Calculated properties

Within r2SCAN, ZnGaAl3 (space group P21/m) is found to have a unit-cell volume of 163.8 Å³ and a number of atoms in the cell of 10.